Calculated properties

Sr2AlTiS5 [Cmc21] was studied in r²SCAN, where its unit-cell volume equals 803.9 Å³, its number of atoms in the cell equals 36 and its volume per atom equals 22.33 Å³.